Computed values

CsAu3Se2 (P-3m1) by r²SCAN+rVV10 -> magnetic moment per formula unit 0.00 μB
AuIn7Ga24O48 (P1) by HSE06 hybrid DFT -> magnetic moment per formula unit 0.00 μB
Np2Be4AlSi3 (P-4m2) by r2SCAN meta-GGA -> magnetic moment per formula unit 8.32 μB
Co5Cu2 (C2/m) by r2SCAN meta-GGA (remark: another spin order may be lower) -> magnetic moment per formula unit 9.10 μB
HfV3O8 (Cmmm) by WC (remark: another spin order may be lower) -> magnetic moment per formula unit 3.0 μB
K2SnBr6 (P4/mnc) by r²SCAN+rVV10 -> magnetic moment per formula unit 0.00 μB
ZrFeP (Pnma) by vdW-DF-cx -> magnetic moment per formula unit 0.00 μB
Co4NiSi5 (P4/m) by DFT (PBEsol) (remark: another spin order may be lower) -> magnetic moment per formula unit 0.57 μB
TiCo2Al2 (R3m) by BLYP (remark: another spin order may be lower) -> magnetic moment per formula unit 1.10 μB
BaZrN2 (P4/nmm) by r²SCAN+rVV10 -> magnetic moment per formula unit 0.00 μB
Sr3MgNb2O9 (P-3m1) by r2SCAN meta-GGA -> magnetic moment per formula unit 0.00 μB
ScNbIr2Bi2 (I-42d) by r²SCAN+rVV10 -> magnetic moment per formula unit 0.00 μB
Sr5Bi2Te2 (P21/c) by r²SCAN+rVV10 -> magnetic moment per formula unit 0.00 μB
NaLaCu2Sb2 (P-6m2) by r2SCAN meta-GGA -> magnetic moment per formula unit 0.00 μB
YScS3 (Pnma) by r2SCAN meta-GGA -> magnetic moment per formula unit 0.00 μB
L10 FePd (P4/mmm) by AM05+SOC -> magnetic moment per formula unit 3.32 μB
C6H23N3NiO7Te (P-1) by rMGGAC (remark: another spin order may be lower) -> magnetic moment per formula unit 2.00 μB
Y2Ru3Ge5 (Ibam) by r2SCAN meta-GGA -> magnetic moment per formula unit 0.00 μB
LaPt5Sb (R-3m) by r2SCAN meta-GGA -> magnetic moment per formula unit 0.00 μB
Hg4FeSe5 (Imm2) by r2SCAN meta-GGA -> magnetic moment per formula unit 0.00 μB
HgOsCl5 (P-1) by r²SCAN+rVV10 -> magnetic moment per formula unit 0.30 μB
Sr3HfMn2O9 (P4/mmm) by LAK (remark: not the ground state) -> magnetic moment per formula unit 6.17 μB
PbSe (I41/amd) by r²SCAN+rVV10 -> magnetic moment per formula unit 0.00 μB
DyAgCu4 (I-4m2) by HSE06 hybrid DFT (remark: another spin order may be lower) -> magnetic moment per formula unit 5.30 μB
Ge3P4 (Pnma) by HSE06 hybrid DFT -> magnetic moment per formula unit 0.00 μB
MoTcFeB2 (Cmmm) by DFT (PBE) -> magnetic moment per formula unit 0.00 μB
NiPtTeO6 (P42nm) by r²SCAN+U -> magnetic moment per formula unit 0.00 μB
Ta8MoN9 (R3m) by r2SCAN meta-GGA -> magnetic moment per formula unit 0.00 μB
BaSrNiPoO6 (I-4) by r²SCAN+U -> magnetic moment per formula unit 0.00 μB
LiMoN2 (R3m) by DFT (PBEsol) -> magnetic moment per formula unit 0.00 μB
Na2FeS2O6 (C2/m) by r2SCAN meta-GGA -> magnetic moment per formula unit 0.00 μB
Pb5I2F8 (R3m) by r²SCAN+rVV10 -> magnetic moment per formula unit 0.00 μB